Compound  Space group  Functional  High-energy cut-off of the phonon spectrum [meV]
CuZr3O  Cmcm  r2SCAN meta-GGA  54